Computed values

Crystal, Symmetry, Theory, Result
Br₅CaMnRb, C2/c, r2SCAN+U+rVV10, E_hull 54 meV/atom; density 3.45 g/cm^3
CsLaSe₄, P4/nbm, r2SCAN+rVV10, E_hull 11 meV/atom; cohesion energy 4.08 eV atom⁻¹; density 5.17 g/cm^3